{"formula": "Au4MgY2Si3", "sg": "P-4m2", "xc": "r2SCAN", "C_abs/V of a small sphere in water (400–700 nm) [μm²/μm³]": 15, "C_abs/V of a small sphere in water (700–1350 nm) [μm²/μm³]": 7.5}
{"formula": "TiWMn2", "sg": "Fm-3m", "xc": "r2SCAN", "C_abs/V of a small sphere in water (400–700 nm) [μm²/μm³]": 6.4, "C_abs/V of a small sphere in water (700–1350 nm) [μm²/μm³]": 1.8}
{"formula": "In3Zn4Ba2Ge", "sg": "P-4m2", "xc": "r2SCAN", "C_abs/V of a small sphere in water (400–700 nm) [μm²/μm³]": 17, "C_abs/V of a small sphere in water (700–1350 nm) [μm²/μm³]": 6.5}
{"formula": "SnInLi2", "sg": "Pmmn", "xc": "r2SCAN", "C_abs/V of a small sphere in water (400–700 nm) [μm²/μm³]": 13, "C_abs/V of a small sphere in water (700–1350 nm) [μm²/μm³]": 3.6}